Simulation summary

Crystal  Space group  Theory  Average bond length from Au to its 12 closest atoms [Å]  Average bond length from Ag to its 12 closest atoms [Å]
Ag<sub>3</sub>AuAl  Cm  PBEsol  2.877  2.890